monoclinic Bi2 S3 Sb2 Te3 (space group Cm) by MACE-MPA-0+D3(BJ) (machine-learned potential) -> unit-cell volume (20 atoms) 576.6 Å³
gallium phosphide by PBEsol -> unit-cell volume (8 atoms) 161.3 Å³
trigonal C2 Hf2 N1 Zr1 (space group P3m1) by MACE-MPA-0 (machine-learned potential) -> unit-cell volume (6 atoms) 74.40 Å³
tetragonal Ta2Al3 intermetallic (space group P4/m) by r²SCAN-L -> unit-cell volume 161.6 Å³, number of atoms in the cell 10, volume per atom 16.16 Å³
rhombohedral Cd3 S3 Se1 Zn1 (space group R3m) by PBEsol -> unit-cell volume (hexagonal axes, 24 atoms) 576.2 Å³
K2InH2(BH4) (space group P21/m) by r²SCAN -> unit-cell volume 347.8 Å³, number of atoms in the cell 20, volume per atom 17.39 Å³
monoclinic Hf2Fe7 intermetallic (space group C2/m) by r²SCAN -> unit-cell volume 245.9 Å³, number of formula units Z 2
tetragonal NbMo2 intermetallic (space group I4/mmm) by revTPSS -> unit-cell volume 97.65 Å³, number of formula units Z 2